| formula | space group | system | functional | remark | surface electron affinity [eV] |
|---|---|---|---|---|---|
| LuScS2Br2 | Pmm2 | sheet, 2 layers | HISS | doubtful | 4.1 |
| Pb4SnSeTe4 | I4mm | (110) surface, 9.5 Å film | r2SCAN | - | 3.7 |
| Ag₂GeS₃(010) slab | Cc | 18.1 Å slab | HSEsol | - | 4.6 |
| Cr₄GeS₈(111) slab | F4̄3m | Cr-terminated, with 4 S beneath, from the bulk band edges | r2SCAN | - | 4.3 |